crystal  space group  method  remark  formation energy [eV per atom]
MgCdSnCl$_{6}$  P$\bar{3}$1c  r2SCAN+rVV10  -  -1.6
PtAg3Au3In5  P3m1  WC  doubtful: it includes the strain energy of another functional's geometry  0.0
ScAgNiGa  P6$_{3}$mc  DFT-PBEsol  -  -0.4
WTeO$_{6}$  P3  DFT-r2SCAN  -  -1.6